When trigonal Cm3O (P-3m1) is calculated with r2SCAN, the unit cell volume is 218.9 Å³ and the number of atoms in the cell is 8.
We ran HSE06 on Mn3Fe2NiAl6 (Cmmm) (remark: doubtful: it relaxed to a cell whose proportions differ from the given one's by over 8%) and found that its unit cell volume is 334.1 Å³ and its number of atoms in the cell is 24.
We ran r2SCAN on tetragonal GaTaV2 (P4/mmm) and found that its volume of the unit cell is 59.00 Å³ and its number of atoms in the cell is 4.
When cubic AgMgY2 (Fm-3m) is calculated with PET-OMat-S (machine-learned potential), the unit cell volume is 410.6 Å³ and the number of formula units Z is 4.
When cubic Cl6Cs2InLi (Fm-3m) is calculated with r²SCANh, the cell volume V is 1094 Å³, the number of formula units Z is 4 and the volume per atom is 27.35 Å³.
We ran MACE-MPA-0 (machine-learned potential) on cubic CaO3Si perovskite (Pm-3m) and found that its conventional cell volume is 46.76 Å³ and its number of atoms in the cell is 5.
We ran HSE06+D3 on tetragonal HgI (I4/mmm) and found that its unit cell volume (8 atoms) is 297.7 Å³ and its volume per atom is 37.22 Å³.
When tetragonal AlN3ScY (I4mm) is calculated with PBE, the unit cell volume is 144.1 Å³ and the number of formula units Z is 2.
When monoclinic AuBa2In3 (Cm) is calculated with HSE06, the unit cell volume is 375.5 Å³, the number of formula units Z is 2 and the volume per atom is 31.30 Å³.
When orthorhombic AlAs4B3 (Amm2) is calculated with PBEsol, the cell volume V is 255.1 Å³ and the number of formula units Z is 2.
We ran PET-OMat-S+D3(BJ) (machine-learned potential) on InSe (P63mc) and found that its volume of the unit cell (Z = 8) is 470.6 Å³ and its volume per atom is 29.41 Å³.
When monoclinic AlIn15Sb16 (Cm) is calculated with r²SCAN+rVV10, the unit cell volume (64 atoms) is 2196 Å³.
When tetragonal Al2Ir5Ru3Ta6 (I4mm) is calculated with PBEsol, the unit cell volume is 480.5 Å³ and the number of formula units Z is 2.
We ran r²SCAN+rVV10 on MnGaGe (P4/nmm) and found that its unit-cell volume (6 atoms) is 92.72 Å³.
When trigonal As2LaLiZn (P3m1) is calculated with r2SCAN, the volume of the conventional unit cell is 110.9 Å³ and the number of atoms in the cell is 5.
When tetragonal AlGaNiPd (P4mm) is calculated with SevenNet-l3i5 (machine-learned potential) (remark: doubtful: it relaxed to a cell whose proportions differ from the given one's by over 8%), the cell volume (Z = 1) is 54.49 Å³.
When orthorhombic AlCu4 (Cmmm) is calculated with GAM, the volume of the conventional unit cell (Z = 2) is 148.0 Å³.
When rhombohedral Mg2Zr3 (R-3m) is calculated with PBEsol, the volume of the unit cell (hexagonal axes) is 323.7 Å³ and the number of formula units Z is 3.
When orthorhombic CsO3V (Pbcm) is calculated with LAK, the unit cell volume is 386.0 Å³, the number of atoms in the cell is 20 and the volume per atom is 19.30 Å³.
When rhombohedral HgMg4S5 (R3m) is calculated with r²SCAN+rVV10, the volume of the unit cell (hexagonal axes, 30 atoms) is 691.2 Å³ and the volume per atom is 23.04 Å³.
We ran r2SCAN on Sr2Cu5Al5 (Cmmm) and found that its conventional cell volume (Z = 2) is 420.7 Å³.
When monoclinic Cl3Y (C2/m) is calculated with r²SCANh, the unit cell volume is 513.9 Å³ and the number of formula units Z is 4.
We ran PET-OMat-S (machine-learned potential) on rhombohedral CdPb3S2Se2 (R-3m) and found that its volume of the unit cell (hexagonal axes, Z = 3) is 642.4 Å³.
When Ta5Pd2 (I4/mmm) is calculated with PET-OMat-S (machine-learned potential), the volume of the conventional unit cell (Z = 2) is 243.1 Å³.